Computed values

formula, space group, functional, orbital moment of the most magnetic element [Bohr magnetons]
MnSi2 (manganese disilicide), I4/mmm, DFT-LDA, 0.003